First-principles data

We ran MACE-MPA-0 (machine-learned potential) on KLiAuAs in R3m (remark: without LO-TO splitting) and found that its highest-frequency Γ mode without LO–TO splitting is 343 1/cm.

In experiments on MoO3 (Pnma), the highest zone-centre phonon is 1004 cm⁻¹ (298 K, b_u Mo-O1 stretch, infrared spectroscopy). When molybdenum(VI) oxide in No. 7 is calculated with DFT (r2SCAN) (remark: without LO-TO splitting), the highest-frequency Γ mode without LO–TO splitting is 1024 1/cm.